r2SCAN run on Gd3Ni7B2 [P63/mmc] finished: DOS(EF) = 0.42 per eV per atom
r2SCAN run on Au5In2Ga [No. 1] finished: avg. Bader charge (Au) = -0.46 e, avg. Bader charge (In) = 0.82 e, avg. Bader charge (Ga) = 0.65 e
r2SCAN with HSE06 band edges run on cubic GaAs, Ti replacing Ga finished: trap level Et − Ev (0/1+) = 0.55 eV, trap depth Ec − Et (0/1+) = 0.80 eV, trap level Et − Ev (1-/0) = 1.17 eV, trap depth Ec − Et (1-/0) = 0.18 eV; vs expt.: GaAs (F-43m): defect level above the valence band = 0.6 eV (for Ti, donor, substitutional, DLTS), defect level below the conduction band = 1 eV (for Ti, donor, substitutional, DLTS and capacitance transient), defect level above the valence band = 1.29 eV (for Ti, acceptor (-/0), substitutional on cation site)
r2SCAN run on YIr3B2 [No. 191], (0001) face, top layer YB2, then 3 Ir and, on the other side, top layer 3 Ir, then YB2 finished: surface energy averaged over both terminations = 2.38 J/m2, half the trace of the mean surface stress tensor (tensile positive) = 2.6 N/m
r2SCAN run on LiSc2OsO6 [No. 14], +1.5% biaxial strain in the (001) plane finished: total magnetic moment per atom = 0.30 Bohr magnetons per atom
r2SCAN run on MgCdS2 [No. 115] (remark: signs depend on the cell's orientation) finished: electronic EO coefficient r51^el = -1.38 pm/V, electronic EO coefficient r13^el = -1.36 pm/V
r2SCAN run on Rb2Pd(NO2)2Cl2 [No. 64] finished: electron effective mass along c = 2.1 m0, me*[010] = 2.3 m0, electron effective mass along a = 3.7 m0
r2SCAN+U run on Na2Co(SeO4)2·2H2O [P-1] finished: specific heat cv at 298 K = 0.717 J/g·K
r2SCAN run on CeFe2Ge2 [No. 139] finished: CIE 1976 lightness = 75, color coordinate a* = 0.00, CIELAB b* = 7, C*ab = 7
r2SCAN+U run on BaMn(SO4)2 [No. 12] finished: electric field gradient Vzz at Ba = -14.0 ×10²¹ V/m², electric field gradient asymmetry η at the barium nucleus = 0.33, magnitude of the Ba quadrupole coupling constant = 80.1 MHz, highest NQR transition frequency for Ba = 40.8 MHz, electric field gradient Vzz at Mn = -2.25 ×10²¹ V/m², electric field gradient asymmetry η at the manganese nucleus = 0.25
r2SCAN+rVV10 run on ferroelectric orthorhombic ZrO2(110) on top of KI(100), fit 2 finished: work of separation = 0.762 J/m2, shortest distance across the interface = 2.58 Å, interfacial dipole = 0.325 eV
r2SCAN+rVV10 run on PaHI2 [No. 160] finished: computed energy band gap = 0.00 eV